Computed values

Formula  Space group  System  Method  Result
MnTiS2  P-6m2  -  r2SCAN  density 4.37 g/cm³; energy above competing phases 147 meV/atom; cohesive energy 4.69 eV/atom; states at Fermi level 0.20 per eV per atom
orthorhombic GaF₃ (gallium fluoride)  Cmcm, orthorhombic  at 600 K  r2SCAN  lattice thermal conductivity (a) 2.9 W/(m K); lattice thermal conductivity (b) 2.6 W/(m K); lattice thermal conductivity (c) 3.5 W/(m K)
ZnGa2GeO6  P-3m1  Se substituting for O (next to 3 Ga), 1 in 24  r2SCAN  lattice constant a 3.037 Å; mean distance from the doped site to its 3 nearest neighbours 2.367 Å; change in volume per atom 11.32 %
monoclinic ordered Hf₀.₅Ti₀.₅O₂  P2/c, monoclinic  Ti interstitial  HSE06  transition level above valence band (+1/0) 4.12 eV; transition level below conduction band (+1/0) 0.70 eV